Simulation summary

Formula & Symmetry & Functional & Polycrystalline transverse sound velocity [km s⁻¹] & Debye temperature (elastic) [K] \\
\hline
wurtzite MgTe & - & PBEsol & 1.718 & 178.8 \\
trigonal BaSrZn$_{6}$In & P3m1, No. 156 & PBEsol & 1.512 & 183.0 \\
monoclinic Ca$_{4}$Bi$_{4}$O$_{8}$I$_{3}$Br & Cm, No. 8 & MACE-MPA-0+D3(BJ) (machine-learned potential) & 1.834 & 221.9 \\
Fr2CuAgTiTe4 & C222 & PET-MAD-S 1.6+D3(BJ) (machine-learned potential) & 1.517 & 153.8 \\